DFT results

With PBEsol+DMFT, we obtain for FeCoPtPd [No. 47] (on the lattice of FeCoPtNi) a largest lasting magnetic moment of any d shell in the paramagnetic regime of 2.468 Bohr magnetons and a largest equal-time local magnetic moment of any d shell of 2.725 Bohr magnetons. Calculations on Co8Ag [No. 139] (on the lattice of Ir8Ag) with PBEsol+DMFT yield a largest lasting magnetic moment of any d shell in the paramagnetic regime of 1.741 Bohr magnetons and a largest equal-time local magnetic moment of any d shell of 1.929 Bohr magnetons. Calculations on Zr6Ta3IrRh2 [No. 65] with PBEsol+DMFT yield a largest lasting magnetic moment of any d shell in the paramagnetic regime of 0.054 Bohr magnetons, a largest equal-time local magnetic moment of any d shell of 1.217 Bohr magnetons and a quasiparticle mass enhancement 1/Z of 1.014. With PBEsol+DMFT, we obtain for SnMoSe3Te [No. 6] a largest lasting magnetic moment of any d shell in the paramagnetic regime of 0.201 Bohr magnetons, a largest equal-time local magnetic moment of any d shell of 1.827 Bohr magnetons and a quasiparticle mass enhancement 1/Z of 1.104. Calculations on a TiNi4P2(001) slab [No. 136] (3.5 Å film) with PBEsol+DMFT yield a largest lasting magnetic moment of any d shell in the paramagnetic regime of 0.151 Bohr magnetons, a largest equal-time local magnetic moment of any d shell of 1.592 Bohr magnetons and a quasiparticle mass enhancement 1/Z of 1.571. Calculations on CrPdAu6 [No. 12] with PBEsol+DMFT yield a largest lasting magnetic moment of any d shell in the paramagnetic regime of 4.465 Bohr magnetons and a largest equal-time local magnetic moment of any d shell of 4.530 Bohr magnetons. With PBEsol+DMFT, we obtain for L12 CrNi3 a largest lasting magnetic moment of any d shell in the paramagnetic regime of 2.712 Bohr magnetons and a largest equal-time local magnetic moment of any d shell of 3.208 Bohr magnetons. Calculations on Pd9Ni2Au [No. 123] (at 9 GPa) with PBEsol+DMFT yield a largest lasting magnetic moment of any d shell in the paramagnetic regime of 0.799 Bohr magnetons and a largest equal-time local magnetic moment of any d shell of 1.052 Bohr magnetons. Calculations on NaLi3TiS4 [No. 215] with PBEsol+DMFT yield a largest lasting magnetic moment of any d shell in the paramagnetic regime of 0.000 Bohr magnetons and a largest equal-time local magnetic moment of any d shell of 1.500 Bohr magnetons. Calculations on Nb3Te4 [No. 176] with PBEsol+DMFT yield a largest lasting magnetic moment of any d shell in the paramagnetic regime of 0.138 Bohr magnetons, a largest equal-time local magnetic moment of any d shell of 1.728 Bohr magnetons and a quasiparticle mass enhancement 1/Z of 1.117. With PBEsol+DMFT, we obtain for Ta2TiFe3Co3Si3 [No. 44] a largest lasting magnetic moment of any d shell in the paramagnetic regime of 0.651 Bohr magnetons, a largest equal-time local magnetic moment of any d shell of 1.746 Bohr magnetons and a quasiparticle mass enhancement 1/Z of 2.108. Calculations on a phosphorus substitutional on selenium (P_Se) in Cr2AuSe4 [No. 227] (12.5% P) with PBEsol+DMFT yield a largest lasting magnetic moment of any d shell in the paramagnetic regime of 3.088 Bohr magnetons and a largest equal-time local magnetic moment of any d shell of 3.339 Bohr magnetons. Calculations on CuO2F [No. 20] with PBEsol+DMFT yield a largest lasting magnetic moment of any d shell in the paramagnetic regime of 0.104 Bohr magnetons, a largest equal-time local magnetic moment of any d shell of 0.915 Bohr magnetons and a quasiparticle mass enhancement 1/Z of 1.465. Calculations on CrN [I4/mmm] with PBEsol+DMFT yield a largest lasting magnetic moment of any d shell in the paramagnetic regime of 2.678 Bohr magnetons and a largest equal-time local magnetic moment of any d shell of 2.923 Bohr magnetons. Calculations on NbWSSe3 [No. 156] with PBEsol+DMFT yield a largest lasting magnetic moment of any d shell in the paramagnetic regime of 0.232 Bohr magnetons, a largest equal-time local magnetic moment of any d shell of 1.702 Bohr magnetons and a quasiparticle mass enhancement 1/Z of 1.144. With PBEsol+DMFT, we obtain for a gold substitutional on nickel (Au_Ni) (next to 4 Fe and 8 Ni) in FeCo2Ni2 [No. 107] (25% Au) a largest lasting magnetic moment of any d shell in the paramagnetic regime of 2.284 Bohr magnetons and a largest equal-time local magnetic moment of any d shell of 2.626 Bohr magnetons.